Simulation summary

With r2SCAN meta-GGA, we obtain for Si2GeO6 in C222, No. 21 a volume of the conventional unit cell of 260.7 Å³ and a number of formula units Z of 2.
Calculations on Si7C in I-42m, No. 121 with r2SCAN+rVV10 yield a volume of the conventional unit cell of 273.5 Å³, a number of formula units Z of 2 and a volume per atom of 17.09 Å³.
Calculations on zinc silicon diphosphide in P3m1, No. 156 with DFT (PBE) yield a volume of the conventional unit cell of 78.25 Å³ and a number of formula units Z of 1.
With r2SCAN meta-GGA, we obtain for ullmannite-type PdSbSe a volume of the conventional unit cell of 260.8 Å³ and a number of formula units Z of 4.
Calculations on Ir6GeSi2 in P-6 with r2SCAN meta-GGA yield a volume of the conventional unit cell (9 atoms) of 129.0 Å³.
Calculations on Hg2NbF6 in P-31m, No. 162 with r2SCAN meta-GGA yield a volume of the conventional unit cell (9 atoms) of 150.4 Å³ and a volume per atom of 16.71 Å³.
Calculations on VP2O7 in P-1, No. 2 with r2SCAN+U yield a volume of the conventional unit cell of 251.2 Å³, a number of formula units Z of 2 and a volume per atom of 12.56 Å³.
Calculations on Sc4ZrFe5 in P4/mmm, No. 123 with HSE06 hybrid DFT (remark: doubtful: it relaxed to a cell whose proportions differ from the given one's by over 8%) yield a volume of the conventional unit cell of 186.3 Å³ and a number of formula units Z of 1.
Calculations on MgRh3In2 in P-3m1 with r2SCAN meta-GGA yield a volume of the conventional unit cell (Z = 1) of 95.22 Å³.
With DFT (PBEsol), we obtain for SrMgHfTiO6 in Pmm2, No. 25 a volume of the conventional unit cell of 130.4 Å³ and a number of atoms in the cell of 10.
Calculations on Cr3Mn3Ag4O12 in F222, No. 22 with PBE+U yield a volume of the conventional unit cell (88 atoms) of 1062 Å³.
With r2SCAN meta-GGA, we obtain for CuAl2Ge2As5 in Imm2, No. 44 a volume of the conventional unit cell (Z = 2) of 447.4 Å³.
Calculations on Ga5AlP3N3 in P3m1 with PET-MAD-S 1.6 (machine-learned potential) yield a volume of the conventional unit cell of 186.6 Å³ and a number of formula units Z of 1.
With PET-OMat-S (machine-learned potential), we obtain for Fe6GaIn in P4/mmm, No. 123 a volume of the conventional unit cell of 104.3 Å³, a number of formula units Z of 1 and a volume per atom of 13.03 Å³.
With HSE06 hybrid DFT, we obtain for Mn4Al3Zn in I4/mmm (remark: doubtful) a volume of the conventional unit cell (16 atoms) of 248.9 Å³.
Calculations on V5C4P in P-6m2, No. 187 with DFT (PBE) yield a volume of the conventional unit cell (Z = 1) of 97.90 Å³.
Calculations on Ga4As3Sb in P-4m2, No. 115 with PET-OMAD-S (machine-learned potential) yield a volume of the conventional unit cell (8 atoms) of 192.7 Å³.
Calculations on YCr4Ti3O12 in R-3, No. 148 with r2SCAN+U yield a volume of the conventional unit cell (hexagonal axes, Z = 3) of 623.4 Å³.
Calculations on Hf6Zn4CdSi in Cmmm, No. 65 with HSE06 hybrid DFT yield a volume of the conventional unit cell of 442.4 Å³ and a number of atoms in the cell of 24.
With PET-OMat-S (machine-learned potential), we obtain for Hg2In3GaSe8 in C2, No. 5 a volume of the conventional unit cell of 837.4 Å³ and a number of atoms in the cell of 28.
With SevenNet-0 (machine-learned potential), we obtain for Y2Pt4ZnPb3 in P-4m2, No. 115 a volume of the conventional unit cell (Z = 1) of 223.1 Å³.
With HSE06 hybrid DFT, we obtain for NbMo5N3 in P3m1, No. 156 a volume of the conventional unit cell (Z = 1) of 107.7 Å³.
Calculations on CdZn7S5Se3 in P3m1, No. 156 with DFT (PBEsol) yield a volume of the conventional unit cell of 335.7 Å³ and a number of atoms in the cell of 16.
Calculations on MgInBi in F-43m with r2SCAN meta-GGA yield a volume of the conventional unit cell of 351.4 Å³ and a number of atoms in the cell of 12.
Calculations on MnAu5 in Amm2 with PET-OMat-S (machine-learned potential) yield a volume of the conventional unit cell (12 atoms) of 209.9 Å³.
Calculations on orthorhombic perovskite strontium metaplumbate with PBE0 yield a volume of the conventional unit cell of 290.8 Å³, a number of atoms in the cell of 20 and a volume per atom of 14.54 Å³.
With DFT (PBE), we obtain for Be3La2As4 in P-6m2, No. 187 a volume of the conventional unit cell (Z = 1) of 220.4 Å³.
Calculations on La2Sb in I4/mmm, No. 139 with DFT (PBE) yield a volume of the conventional unit cell (Z = 4) of 395.2 Å³ and a volume per atom of 32.93 Å³.
With DFT (PBEsol), we obtain for MoIr2Cu in P4/mmm, No. 123 a volume of the conventional unit cell (4 atoms) of 54.86 Å³.
With SevenNet-0 (machine-learned potential), we obtain for PdCo2Pt5Ni2 in P2/m, No. 10 a volume of the conventional unit cell (10 atoms) of 138.9 Å³ and a volume per atom of 13.89 Å³.
Calculations on RbKAu2S2 in Amm2, No. 38 with r2SCAN+rVV10 yield a volume of the conventional unit cell of 331.4 Å³ and a number of atoms in the cell of 12.
Calculations on WMoO6 in P4cc, No. 103 with PET-OMat-S (machine-learned potential) yield a volume of the conventional unit cell (16 atoms) of 225.6 Å³.